| compound | method | unit cell volume (Z = 4) [Å³] |
|---|---|---|
| orthorhombic perovskite calcium ruthenium trioxide | CHGNet 0.3.0 (machine-learned potential) | 234.5 |